Computed values

crystal, space group, functional, result
Tl5Te2Br, I4/mcm, r²SCAN, cell volume V 1096 Å³; number of atoms in the cell 32; volume per atom 34.24 Å³
RuRh2Zn, I-4m2, HISS, cell volume V (8 atoms) 106.6 Å³